DFT results

[r2SCAN] InAgPt6 in P4/mmm: volume of the unit cell = 127.7 Å³, number of formula units Z = 1, volume per atom = 15.96 Å³
[LDA] TaHf3C4 in Cmmm: volume of the unit cell (Z = 2) = 186.5 Å³
[PBEsol] Al3ZnNi4 in P4/mmm: volume of the unit cell = 93.28 Å³, number of formula units Z = 1
[r2SCAN+U] Cu3FeCmTi3O12 in R-3: volume of the unit cell (hexagonal axes, 60 atoms) = 618.0 Å³
[r2SCAN+D3(BJ)] KRb2CsH4 in P4/mmm: volume of the unit cell = 215.9 Å³, number of formula units Z = 1
[PBEsol] Mn2SrBa2O8 in R-3m: volume of the unit cell (hexagonal axes, Z = 3) = 572.7 Å³, volume per atom = 14.68 Å³
[PET-OMat-S (machine-learned potential)] Hf4Te3Se in C2: volume of the unit cell = 362.4 Å³, number of formula units Z = 2, volume per atom = 22.65 Å³
[r2SCAN] Zr3Sn in Pm-3m: volume of the unit cell (4 atoms) = 89.20 Å³